Simulation summary

Compound & Space group & Method & Result \\
\hline
Cu₂HgSnTe₄ & I4̄2m & r2SCAN+rVV10 & absorption of a small sphere in water (400 to 700 nm) 9.9 μm²/μm³; absorption of a small sphere in water (700 to 1350 nm) 4.5 μm²/μm³ \\
NbWMo₂ & Fm3̄m & r2SCAN meta-GGA & plasma frequency 7.43 eV; rms Fermi velocity 8.21 ×10⁵ m/s; resistivity times mean free path 7.75 ×10⁻¹⁶ Ω m² \\
CoTe & R3m & r2SCAN meta-GGA & volume 19.2 Å³/atom \\
Ba₃Lu₂IrO₉ & P3̄m1 & r2SCAN shifted to the HSE06 gap & calculated onset above band gap 0.06 eV; onset of direct absorption at 10 per μm 2.15 eV; direct absorption at 589 nm 6.3 per μm; efficiency of an ideal solar cell 0.5 μm thick by direct absorption 23.9 % \\